DFT results

At the r2SCAN meta-GGA level, Pb substituting for Ga (site 2 of 3) in In2Ga3AlP6 (Pm) (1 in 6) (remark: doubtful) shows a M_tot per cell of 0.309 Bohr magnetons and a highest spin magnetic moment among all atomic sites of 0.050 Bohr magnetons.
At the r2SCAN meta-GGA level, a Hg dopant on a Li site (site 3 of 4) in Li₄CuCl₅ (R3m, rhombohedral) (1 in 16) shows a M_tot per cell of 1 Bohr magnetons and a highest spin magnetic moment among all atomic sites of 0.237 Bohr magnetons.
According to optB88-vdW, a Sn dopant on a Ga site (site 1 of 2) in BaGa₂O₄ (Cc, monoclinic) (1 in 8) has a M_tot per cell of 0.999 Bohr magnetons and a highest spin magnetic moment among all atomic sites of 0.376 Bohr magnetons.
At the r2SCAN meta-GGA level, a neutral N vacancy defect (site 1 of 3) in B₃N₂P (C222, orthorhombic) (72-atom cell) shows a M_tot per cell of 1 Bohr magnetons and a highest spin magnetic moment among all atomic sites of 0.075 Bohr magnetons.
According to r2SCAN+rVV10, a Pb dopant on a Sc site (site 2 of 3) in Sc₃InAl₂N₆ (Pm, monoclinic) (1 in 12) has a M_tot per cell of 1 Bohr magnetons and a highest spin magnetic moment among all atomic sites of 0.182 Bohr magnetons.
At the DFT (PBEsol) level, a Ca dopant on a K site in KAg₂AlF₆ (R3̄, rhombohedral) (1 in 4) (remark: doubtful) shows a M_tot per cell of 0.373 Bohr magnetons and a highest spin magnetic moment among all atomic sites of 0.008 Bohr magnetons.
At the r2SCAN meta-GGA level, Bi substituting for Ti in Ti2GeO6 (P42/mnm) (1 in 8) (remark: doubtful) shows a M_tot per cell of 0.333 Bohr magnetons and a highest spin magnetic moment among all atomic sites of 0.062 Bohr magnetons.
According to r2SCAN+D3(BJ), a neutral La interstitial in LaInF₆ (Fm3̄m, cubic) (32-atom cell) (remark: doubtful: the moment doesn't fit the electron count, so bands are partly filled on this k-mesh) has a M_tot per cell of 2.59 Bohr magnetons and a highest spin magnetic moment among all atomic sites of 0.147 Bohr magnetons.
According to DFT-LDA, a Rh dopant on a Sn site in tetragonal rutile SnO₂ (1 in 16) has a M_tot per cell of 1 Bohr magnetons and a highest spin magnetic moment among all atomic sites of 0.568 Bohr magnetons.
At the DFT-LDA level, a neutral Si antisite on the Al site in Al₂Si₂O₇ (P2₁/c, monoclinic) (44-atom cell) shows a M_tot per cell of 1 Bohr magnetons and a highest spin magnetic moment among all atomic sites of 0.532 Bohr magnetons.
At the HISS level, a Ti dopant on a vanadium site in VMo₂CrN₄ (P3m1, trigonal) (1 in 4) shows a M_tot per cell of 5.417 Bohr magnetons and a highest spin magnetic moment among all atomic sites of 2.466 Bohr magnetons.
At the r2SCAN meta-GGA level, an Au dopant on a Si site in thortveitite-type Y₂Si₂O₇ (1 in 6) shows a M_tot per cell of 1 Bohr magnetons and a highest spin magnetic moment among all atomic sites of 0.490 Bohr magnetons.